Simulation summary

r2SCAN+rVV10 gives amorphous Zn<sub>0.62</sub>Ga<sub>0.38</sub>O<sub>1.19</sub> (remark: a learned potential made the glass) a density of 5.37 g cm⁻³.

DFT (r2SCAN) predicts that SmMn<sub>2</sub> (Cmcm, no. 63) has a density of 7.04 g cm⁻³ and a Fermi-level density of states of 0.85 per eV per atom.

DFT (r2SCAN) predicts that amorphous Cu<sub>0.66</sub>Si<sub>0.34</sub> (remark: a learned potential made the glass; some cells are partly ordered) has a density of 6.72 g cm⁻³.

r2SCAN+D3(BJ) gives PdTeIBr (P21/m) a density of 6.392 g cm⁻³, a mean nearest-neighbour (NN) spacing of 2.726 Å, a cell parameter a of 6.856 Å, a length of lattice vector b of 3.947 Å, a lattice parameter c of 9.112 Å and a β (conventional cell) of 111.7 degrees.

DFT (r2SCAN) gives CaNbO2F (Ama2) a density of 4.72 g cm⁻³, an energy relative to competing phases of 89 meV/atom and a cohesive energy of 6.25 eV atom⁻¹.

DFT (r2SCAN) gives LaCr<sub>3</sub>Sn (P2<sub>1</sub>/m, no. 11) a density of 6.57 g cm⁻³, an energy relative to competing phases of 79 meV/atom, a cohesive energy of 3.82 eV atom⁻¹ and a Fermi-level density of states of 0.33 per eV per atom.

r2SCAN+U predicts that γ-CuMoO<sub>4</sub> has a density of 4.84 g cm⁻³ and an energy relative to competing phases of 17 meV/atom.

r2SCAN+rVV10 predicts that amorphous Sn<sub>0.5</sub>In<sub>0.36</sub>Zn<sub>0.14</sub>O<sub>x</sub> (remark: a learned potential made the glass) has a density of 6.677 g cm⁻³, a Young's modulus (Y) of 119 GPa, a ⟨CN_cation⟩ of 5.64, a bond length averaged over all bonds of 2.097 Å and a formation energy relative to the pure elements of -1.76 eV atom⁻¹.

r2SCAN+rVV10 predicts that amorphous hafnium scandium oxynitride (Sc/(Hf+Sc) = 0.46, N/(N+O) = 0.5) (remark: a learned potential made the glass) has a density of 7.35 g cm⁻³.

DFT (r2SCAN) predicts that VWNi<sub>2</sub> (P2<sub>1</sub>/m, no. 11) (no spin) has a density of 11.71 g cm⁻³, a cohesive energy of 5.60 eV atom⁻¹ and a Fermi-level density of states of 0.882 per eV per atom.

DFT (r2SCAN) predicts that Ba<sub>2</sub>Tl<sub>3</sub>Sn (P3m1, no. 156) has a density of 7.67 g cm⁻³, an energy relative to competing phases of 31 meV/atom, a cohesive energy of 2.80 eV atom⁻¹ and a Fermi-level density of states of 0.60 per eV per atom.

DFT (r2SCAN) gives HfAl<sub>2</sub>Ga<sub>6</sub> (P6/mmm, no. 191) a density of 7.076 g cm⁻³, a mean nearest-neighbour (NN) spacing of 2.669 Å, a cell parameter a of 7.849 Å, a lattice parameter c of 2.862 Å and a mean bond length between the Hf site and its 14 nearest neighbours of 2.982 Å.

DFT (r2SCAN) predicts that Co<sub>3</sub>PtO<sub>6</sub> (P2/m, no. 10) has a density of 7.89 g cm⁻³, an energy relative to competing phases of 110 meV/atom and a cohesive energy of 4.73 eV atom⁻¹.

DFT (r2SCAN) predicts that ZrBe13 (Fm-3c) has a density of 2.77 g cm⁻³, an energy relative to competing phases of -31 meV/atom, a cohesive energy of 4.15 eV atom⁻¹ and a Fermi-level density of states of 0.19 per eV per atom. Experiment gives ZrBe13 (Fm-3c) a density of 2.72 g/cm³ (given as specific gravity).

DFT (r2SCAN) predicts that ThCN (C2/m, no. 12) has a density of 8.42 g cm⁻³ and a cohesive energy of 7.26 eV atom⁻¹.

DFT (r2SCAN) gives SrCa3O4 (R-3m) a density of 3.87 g cm⁻³, an energy relative to competing phases of 21 meV/atom and a cohesive energy of 5.56 eV atom⁻¹.

DFT (r2SCAN) gives TiVSiC (P-3m1, no. 164) a density of 4.80 g cm⁻³, an energy relative to competing phases of 67 meV/atom, a cohesive energy of 6.13 eV atom⁻¹ and a Fermi-level density of states of 0.38 per eV per atom.

r2SCAN+rVV10 predicts that HfZrO4 (P21/c) has a density of 7.31 g cm⁻³, an energy relative to competing phases of 65 meV/atom and a cohesive energy of 7.78 eV atom⁻¹.

r2SCAN+rVV10 gives Tl<sub>2</sub>S<sub>3</sub> (R-3m, no. 166) a density of 7.22 g cm⁻³, an energy relative to competing phases of 125 meV/atom, a cohesive energy of 2.93 eV atom⁻¹ and a Fermi-level density of states of 0.08 per eV per atom.

DFT (r2SCAN) gives Ba<sub>3</sub>Co<sub>2</sub>O<sub>6</sub> (I4/mmm, no. 139) a density of 6.294 g cm⁻³, a mean nearest-neighbour (NN) spacing of 2.180 Å, a cell parameter a of 3.902 Å, a lattice parameter c of 21.69 Å and a mean bond length between the Co site and its 5 nearest neighbours of 1.972 Å.

DFT (r2SCAN) gives η-AuSn<sub>4</sub> (Ccce, no. 68) a density of 8.75 g cm⁻³. When AuSn4 (η, PtSn4 type, Aea2) is measured, the density is 9.2 g/cm³.

DFT (r2SCAN) gives LaTaO4 (P-4m2) a density of 8.471 g cm⁻³, a mean nearest-neighbour (NN) spacing of 2.159 Å, a cell parameter a of 3.616 Å, a lattice parameter c of 5.756 Å and a mean bond length between the La site and its 4 nearest neighbours of 2.290 Å.

r2SCAN+rVV10 gives Cs2S5 (P212121) a density of 3.24 g cm⁻³, an energy relative to competing phases of -13 meV/atom and a cohesive energy of 3.20 eV atom⁻¹. Experiment gives it a density of 3.15 g/cm³ (orthorhombic).

DFT (r2SCAN) gives Pb<sub>3</sub>ZrNb<sub>2</sub>O<sub>9</sub> (Cm, no. 8) a density of 8.338 g cm⁻³, a mean nearest-neighbour (NN) spacing of 2.124 Å, a cell parameter a of 10.13 Å, a length of lattice vector b of 5.812 Å, a lattice parameter c of 7.049 Å and a β (conventional cell) of 90.40 degrees.